Computed values

According to DFT (PBE), ordered Sc$_{0.5}$Al$_{0.5}$N (space group P4/mmm) (uniaxially strained by +1.2% along [110]) has a hole effective mass (harmonic mean over directions) of 0.292 m0, a total energy per atom referenced to zero strain of 1.344 meV per atom and a uniaxial stress (tension positive) of 3.635 GPa.
At the DFT (PBEsol) level, Cd$_4$SnS$_6$ (space group Cc) shows a hole effective mass (harmonic mean over directions) of 0.489 m0.
According to DFT (r2SCAN), AlAs (uniaxially strained by -1% along [001]) has a hole effective mass (harmonic mean over directions) of 0.269 m0, a total energy per atom referenced to zero strain of 0.590 meV per atom and a uniaxial stress (tension positive) of -0.799 GPa.
At the DFT (r2SCAN) level, InAl3O6 (space group R3) shows a hole effective mass (harmonic mean over directions) of 2.117 m0, an arithmetic mean of the Voigt and Reuss shear moduli of 123.9 GPa, an E$_{Hill}$ of 314.1 GPa, an elastic stiffness coefficient c$_{11}$ of 432.8 GPa and an elastic stiffness coefficient c$_{12}$ of 168.8 GPa.
At the DFT (PBEsol) level, CaZn$_2$P$_2$ (space group P-3m1) (uniaxially strained by -3% along [0001]) shows a hole effective mass (harmonic mean over directions) of 0.236 m0, a total energy per atom referenced to zero strain of 6.409 meV per atom and a uniaxial stress (tension positive) of -3.591 GPa.
According to DFT (PBEsol), InAl3P4 (space group R3m) (on the lattice of InAl3As4) has a hole effective mass (harmonic mean over directions) of 0.281 m0.
According to DFT (PBEsol), LiZnF$_3$ (space group Pm-3m) (remark: doubtful) has a hole effective mass (harmonic mean over directions) of 1.158 m0.
At the DFT (PBEsol) level, half-Heusler TiNiSi shows a hole effective mass (harmonic mean over directions) of 1.143 m0, an arithmetic mean of the Voigt and Reuss shear moduli of 100.1 GPa, an E$_{Hill}$ of 251.1 GPa, an elastic stiffness coefficient c$_{11}$ of 288.3 GPa and an elastic stiffness coefficient c$_{12}$ of 111.5 GPa.
At the AM05 level, AlTaO$_4$ (space group P-4m2) (remark: doubtful) shows a hole effective mass (harmonic mean over directions) of 0.999 m0.
At the DFT (PBEsol) level, rocksalt SrSe shows a hole effective mass (harmonic mean over directions) of 0.405 m0, an arithmetic mean of the Voigt and Reuss shear moduli of 29.44 GPa, an E$_{Hill}$ of 72.92 GPa, an elastic stiffness coefficient c$_{11}$ of 108.5 GPa and an elastic stiffness coefficient c$_{12}$ of 15.46 GPa.
According to LAK, Zr$_2$TiO$_6$ (space group P-3m1) has a hole effective mass (harmonic mean over directions) of 0.735 m0.
At the r2SCAN+D3(BJ) level, ordered Ga$_{0.5}$Al$_{0.5}$N (space group P3m1) (+2.4% equibiaxial strain in (0001)) shows a hole effective mass (harmonic mean over directions) of 0.635 m0.